HfGa2Sr3O8 (P-3m1) | r²SCAN shifted to the HSE06 gap | long-wavelength refractive index 1.85 | ion-clamped dielectric constant 3.43 | index of refraction at 589 nm 1.88 | long-wavelength refractive-index anisotropy 0.069 | optical anisotropy Δn (589 nm) 0.071 | Abbe number (ν_d) 42
LaSi3N5 (P212121) | r²SCAN shifted to the HSE06 gap | long-wavelength refractive index 2.14 | ion-clamped dielectric constant 4.59 | index of refraction at 589 nm 2.19 | long-wavelength refractive-index anisotropy 0.009 | optical anisotropy Δn (589 nm) 0.007 | Abbe number (ν_d) 33
RhLiK2H6 (P-3m1) | r²SCAN shifted to the HSE06 gap | long-wavelength refractive index 1.76 | ion-clamped dielectric constant 3.11 | index of refraction at 589 nm 1.81 | long-wavelength refractive-index anisotropy 0.065 | optical anisotropy Δn (589 nm) 0.077 | Abbe number (ν_d) 23
C21H40N8O11 (P1) | r²SCAN+rVV10 shifted to the HSE06 gap | long-wavelength refractive index 1.60 | ion-clamped dielectric constant 2.56 | index of refraction at 589 nm 1.62 | long-wavelength refractive-index anisotropy 0.062 | optical anisotropy Δn (589 nm) 0.067 | Abbe number (ν_d) 53
Sc2ErLi3Se6 (C2/m) | r²SCAN shifted to the HSE06 gap | long-wavelength refractive index 2.56 | ion-clamped dielectric constant 6.56 | index of refraction at 589 nm 2.78 | long-wavelength refractive-index anisotropy 0.153 | optical anisotropy Δn (589 nm) 0.235 | optical absorption edge at 1 μm⁻¹ (direct transitions only) 3.04 eV
RuC3O3Br2 (C2/m) | r²SCAN+rVV10 shifted to the HSE06 gap | long-wavelength refractive index 1.96 | ion-clamped dielectric constant 3.84 | index of refraction at 589 nm 2.03 | long-wavelength refractive-index anisotropy 0.084 | optical anisotropy Δn (589 nm) 0.109 | Abbe number (ν_d) 20
PuAuFrSe3 (Cmcm) | r²SCAN+rVV10 shifted to the HSE06 gap | long-wavelength refractive index 3.02 | ion-clamped dielectric constant 9.10 | index of refraction at 589 nm 2.11 | long-wavelength refractive-index anisotropy 0.931 | optical anisotropy Δn (589 nm) 1.265 | optical absorption edge at 1 μm⁻¹ (direct transitions only) 0.95 eV
BiBaK (P63/mmc) | r²SCAN shifted to the HSE06 gap + SOC | long-wavelength refractive index 3.21 | ion-clamped dielectric constant 10.3 | index of refraction at 589 nm 3.73 | long-wavelength refractive-index anisotropy 0.126 | optical anisotropy Δn (589 nm) 0.350 | optical absorption edge at 1 μm⁻¹ (direct transitions only) 0.83 eV
C32H16Cl2GeN8 (P-1) | r²SCAN+rVV10 shifted to the HSE06 gap | long-wavelength refractive index 2.51 | ion-clamped dielectric constant 6.29 | long-wavelength refractive-index anisotropy 1.262 | optical anisotropy Δn (589 nm) 1.422 | optical absorption edge at 1 μm⁻¹ (direct transitions only) 1.33 eV
BiAgCs2F6 (Fm-3m) | r²SCAN shifted to the HSE06 gap + SOC | long-wavelength refractive index 1.68 | ion-clamped dielectric constant 2.81 | index of refraction at 589 nm 1.71 | Abbe number (ν_d) 26 | optical absorption edge at 1 μm⁻¹ (direct transitions only) 4.44 eV | calculated E_onset − E_g 0.59 eV
ferroelectric monopotassium phosphate | r²SCAN shifted to the HSE06 gap | long-wavelength refractive index 1.51 | ion-clamped dielectric constant 2.28 | index of refraction at 589 nm 1.52 | long-wavelength refractive-index anisotropy 0.046 | optical anisotropy Δn (589 nm) 0.047 | Abbe number (ν_d) 88 [measured: KH2PO4 (I-42d): refractive index 1.51 (single crystal, n0), electronic permittivity 2.28 (single crystal, at 500 nm, in the basal plane, square of index near 500 nm, not long-wavelength limit), size of the birefringence 0.042 (single crystal, at 532 nm)]
In6MnCl8 (R-3) | r²SCAN+U+rVV10 shifted to the HSE06 gap | long-wavelength refractive index 2.24 | ion-clamped dielectric constant 5.04 | index of refraction at 589 nm 2.42 | long-wavelength refractive-index anisotropy 0.076 | optical anisotropy Δn (589 nm) 0.145 | Abbe number (ν_d) 8.2
anti-Ruddlesden-Popper Ba4Sb2O | r²SCAN+rVV10 shifted to the HSE06 gap | long-wavelength refractive index 2.83 | ion-clamped dielectric constant 8.02 | index of refraction at 589 nm 3.42 | long-wavelength refractive-index anisotropy 0.091 | optical anisotropy Δn (589 nm) 0.390 | optical absorption edge at 1 μm⁻¹ (direct transitions only) 1.18 eV
C16H8F3NS3 (P-1) | r²SCAN+rVV10 shifted to the HSE06 gap | long-wavelength refractive index 1.96 | ion-clamped dielectric constant 3.84 | index of refraction at 589 nm 2.08 | long-wavelength refractive-index anisotropy 0.548 | optical anisotropy Δn (589 nm) 0.687 | optical absorption edge at 1 μm⁻¹ (direct transitions only) 2.64 eV
ThNAt (P4/nmm) | r²SCAN+rVV10 shifted to the HSE06 gap | long-wavelength refractive index 2.48 | ion-clamped dielectric constant 6.14 | index of refraction at 589 nm 2.60 | long-wavelength refractive-index anisotropy 0.121 | optical anisotropy Δn (589 nm) 0.140 | Abbe number (ν_d) 17
C2H5ClN6PbS (P21/c) | r²SCAN shifted to the HSE06 gap + SOC | long-wavelength refractive index 1.98 | ion-clamped dielectric constant 3.94 | index of refraction at 589 nm 2.05 | long-wavelength refractive-index anisotropy 0.098 | optical anisotropy Δn (589 nm) 0.092 | Abbe number (ν_d) 18
C4H7N3O2S (P2/c) | r²SCAN+rVV10 shifted to the HSE06 gap | long-wavelength refractive index 1.85 | ion-clamped dielectric constant 3.41 | index of refraction at 589 nm 1.90 | long-wavelength refractive-index anisotropy 0.294 | optical anisotropy Δn (589 nm) 0.331 | Abbe number (ν_d) 19
Au2HgS2 (C2/m) | r²SCAN+rVV10 shifted to the HSE06 gap | long-wavelength refractive index 2.71 | ion-clamped dielectric constant 7.33 | index of refraction at 589 nm 2.95 | long-wavelength refractive-index anisotropy 0.305 | optical anisotropy Δn (589 nm) 0.436 | optical absorption edge at 1 μm⁻¹ (direct transitions only) 2.61 eV
YbSr2Na3Sb2As (Amm2) | r²SCAN+rVV10 shifted to the HSE06 gap | long-wavelength refractive index 2.69 | ion-clamped dielectric constant 7.26 | index of refraction at 589 nm 2.92 | long-wavelength refractive-index anisotropy 0.135 | optical anisotropy Δn (589 nm) 0.367 | optical absorption edge at 1 μm⁻¹ (direct transitions only) 1.55 eV
Sm4O4Se3 (Amm2) | r²SCAN shifted to the HSE06 gap | long-wavelength refractive index 2.67 | ion-clamped dielectric constant 7.10 | index of refraction at 589 nm 3.26 | long-wavelength refractive-index anisotropy 1.103 | optical anisotropy Δn (589 nm) 2.274 | optical absorption edge at 1 μm⁻¹ (direct transitions only) 2.34 eV
C13H17BrCl2N2OPtS (P-1) | r²SCAN+rVV10 shifted to the HSE06 gap | long-wavelength refractive index 1.80 | ion-clamped dielectric constant 3.25 | index of refraction at 589 nm 1.84 | long-wavelength refractive-index anisotropy 0.133 | optical anisotropy Δn (589 nm) 0.150 | Abbe number (ν_d) 29
InBiRb2Te4 (I-42m) | r²SCAN shifted to the HSE06 gap + SOC | long-wavelength refractive index 3.06 | ion-clamped dielectric constant 9.37 | index of refraction at 589 nm 3.47 | long-wavelength refractive-index anisotropy 0.603 | optical anisotropy Δn (589 nm) 1.271 | optical absorption edge at 1 μm⁻¹ (direct transitions only) 1.35 eV
Cr2LiK3O8 (P-3m1) | r²SCAN shifted to the HSE06 gap | long-wavelength refractive index 1.90 | ion-clamped dielectric constant 3.59 | index of refraction at 589 nm 1.96 | long-wavelength refractive-index anisotropy 0.037 | optical anisotropy Δn (589 nm) 0.039 | Abbe number (ν_d) 19
BiLaK2O4 (P2/m) | r²SCAN shifted to the HSE06 gap | long-wavelength refractive index 2.06 | ion-clamped dielectric constant 4.26 | index of refraction at 589 nm 2.14 | long-wavelength refractive-index anisotropy 0.146 | optical anisotropy Δn (589 nm) 0.162 | Abbe number (ν_d) 19